DFT results

hexagonal Ca6 Ir1 Te2 (space group P-62m) by r²SCAN+rVV10 → modulus of elasticity in shear 24.0 GPa, Young's modulus (Y) 59.8 GPa, ν 0.24, mass density 4.33 g/cm³, inverse volume compressibility 38.8 GPa, universal anisotropy index A^U 0.24
tetragonal Al1 Au1 Se2 (space group P4_2/m), mobile electrons by r²SCAN + spin-orbit coupling → maximum PF/τ at 300 K 14 ×10¹⁰ W/(m K² s), maximum PF/τ at 600 K 39 ×10¹⁰ W/(m K² s), maximum PF/τ at 900 K 67 ×10¹⁰ W/(m K² s)